DFT results

With r2SCAN, we obtain for Pa2N2S (space group P-3m1) a conventional cell volume (Z = 1) of 85.85 Å³.